DFT results

## Y2Cu3Zn5 (P-4m2, #115)
r²SCAN results
reflectance at a wavelength of 450 nm: 44 %
reflectance at a wavelength of 550 nm: 70 %
reflectance at a wavelength of 633 nm: 78 %
reflectance at a wavelength of 650 nm: 79 %